Computed values

r2SCAN run on Mg2Hf3 (P-3m1) finished: unit cell volume (Z = 1) = 112.1 Å³
r²SCAN+U run on UCrO4 (#60) finished: unit cell volume (24 atoms) = 294.0 Å³
SevenNet-l3i5+D3(BJ) (machine-learned potential) run on ordered GaSe0.5S0.5 (#160) finished: unit cell volume (hexagonal axes, 12 atoms) = 277.1 Å³
PBE run on elpasolite NaCs2SbCl6 finished: unit cell volume (Z = 4) = 1317 Å³
rev-vdW-DF2 run on SnW2S5Te (#8) finished: unit cell volume = 386.0 Å³, number of atoms in the cell = 18
PBEsol run on BP (Fm-3m) finished: unit cell volume (Z = 4) = 79.07 Å³
r2SCAN run on Hf2CN (#51) finished: unit cell volume = 96.32 Å³, number of formula units Z = 2
r2SCAN run on FeYB4 (#55) finished: unit cell volume (Z = 4) = 229.7 Å³
SevenNet-0 (machine-learned potential) run on Nb3RuO8 (#148) finished: unit cell volume (hexagonal axes) = 392.2 Å³, number of atoms in the cell = 36
r²SCAN+rVV10 run on CdLi2GeTe4 (#121) finished: unit cell volume = 488.6 Å³, number of formula units Z = 2, volume per atom = 30.54 Å³
HSE06 run on stannite InZn2CuSe4 finished: unit cell volume = 384.2 Å³, number of formula units Z = 2, volume per atom = 24.01 Å³
r²SCAN+rVV10 run on InTa2C (#160) finished: unit cell volume (hexagonal axes) = 184.0 Å³, number of formula units Z = 3